[PBEsol] CoPtFe (space group Imm2): volume of the unit cell (Z = 2) = 74.69 Å³, volume per atom = 12.45 Å³
[r²SCAN+D3(BJ)] In3GaTe10 (space group Cm): volume of the unit cell = 965.1 Å³, number of atoms in the cell = 28